{"compound": "RuAu6Al", "space_group": "P4/mmm, #123", "method": "TASK", "net moment per formula unit [μB]": 0.00}
{"compound": "NbRuSn", "space_group": "F-43m", "method": "r²SCAN", "magnetic moment [μB/formula unit]": 0.00}
{"compound": "Cr2Te2O9", "space_group": "Fdd2, #43", "method": "r²SCAN", "remark": "another spin order may be lower", "total magnetization per formula unit [μB]": 2.00}
{"compound": "Na2Sr2AsCl3", "space_group": "R-3m, #166", "method": "r²SCAN+rVV10", "net moment per formula unit [μB]": 0.00}